Compound; Space group; Theory; Unit-cell volume [Å³]; Number of atoms in the cell
Y3TiSn2N2; P3m1; HSE06; 150.3; 8